DFT results

| crystal | space group | functional | theoretical band gap [eV] |
|---|---|---|---|
| GaI2 | R3c | DFT-HSE06 | 2.9 |